Simulation summary

compound  space group  functional  remark  result
Ba2YCu2Si2  R-3m  r2SCAN+rVV10  -  magnetic moment 0.00 μB/formula unit
ZnMn2SnO6  R3  r2SCAN+U  -  total spin moment per formula unit 8.0 μB
CaVZnF6  P312  r²SCAN  another spin order may be lower  net moment 3.00 μB/formula unit
CaTi(BO3)2  R-3  r2SCAN+rVV10  -  magnetic moment per formula unit 0.00 μB
Co5RhNi5  P1  r²SCAN  doubtful; another spin order may be lower  magnetic moment 13.79 μB/formula unit
Mn3Co3Ge2  Amm2  GGA-PBEsol  another spin order may be lower  magnetic moment 8.02 μB/formula unit
ErAu4  I4/m  GGA-PBEsol  other calculations of this phase find no net moment  magnetic moment 2.60 μB per formula unit
Ni3S2  R32  optB86b-vdW  -  net magnetic moment 0.00 μB/formula unit
cubic perovskite lanthanum manganite  -  RPBE  -  magnetic moment 3.65 μB/formula unit
ZnGa2SnAs4  I-42m  HSE  -  net moment 0.00 μB/formula unit
Cr2ThSi2O8  P422  r2SCAN+U  -  magnetic moment 0.00 μB/formula unit
BaPb(OH)4  P2  r2SCAN+rVV10  -  magnetic moment per formula unit 0.00 μB
V2CrS6  C2/m  LDA  another spin order may be lower  net moment 1.51 μB/formula unit
Ca3RuO6  C2/m  GGA-PBEsol  another spin order may be lower  total magnetic moment 2.00 μB per formula unit
LiRu3Si2  P6/mmm  PW91  another spin order may be lower  magnetic moment 0.89 μB/formula unit
Rb3MnCl5  I4/mcm  r²SCAN  other calculations of this phase find no net moment  net moment per formula unit 5.00 μB